Calculated properties

crystal & space group & theory & result \\
\hline
BaCuF4 & Cmc21 & PBEsol & cell volume 338.2 Å³; number of atoms in the cell 24; volume per atom 14.09 Å³ \\
TaVN2 & #174 & PBE & cell volume (Z = 3) 127.6 Å³ \\
Li2NiSi3 & #194 & r2SCAN & cell volume 158.6 Å³; number of formula units Z 2 \\
Ag8HgCd15Al8S32 & #82 & r2SCANh & cell volume (128 atoms) 2975 Å³ \\
ordered Ga0.5Al0.5I2 & #88 & HSE06 & cell volume (24 atoms) 1273 Å³ \\
Co2In2Ge & #164 & rMS-RPBEl & cell volume (Z = 1) 79.62 Å³ \\
Cd3Hg5S7Se & #156 & SG4 & cell volume (16 atoms) 410.5 Å³; volume per atom 25.66 Å³ \\
RuAuO3 & #47 & PBEsol & cell volume (Z = 1) 58.53 Å³ \\